First-principles data

When the Si$_{0.4375}$Ge$_{0.5625}$/Si$_{0.28125}$Ge$_{0.59375}$Sn$_{0.125}$ heterojunction grown on Si$_{0.25}$Ge$_{0.75}$(110) is calculated with HSE06 + SOC, the theoretical first layer's gap is 0.958 eV.